Simulation summary

Calculations on the (100) facet of tetragonal Ba3GeO (space group I4/mcm) (top layer Ba, then BaGeO) with r2SCAN+rVV10 (remark: The ionisation energy lies outside the usual range, so it may be wrong) yield a calculated energy gap at the surface of 0.17 eV. Calculations on the (10-14) facet of rhombohedral LiZr2(AsO4)3 (space group R-3c) (top layer O, then ZrO) with r2SCAN yield a calculated energy gap at the surface of 4.29 eV. Calculations on the (110) facet of hardystonite (Ca2ZnSi2O7) (top layer half a plane of Zn, then 2 O) with r2SCAN yield a calculated energy gap at the surface of 3.84 eV. Calculations on the (100) facet of monoclinic Ag2SiS3 (space group P21/c) (top layer Ag, then S) with r2SCAN yield a calculated energy gap at the surface of 1.85 eV.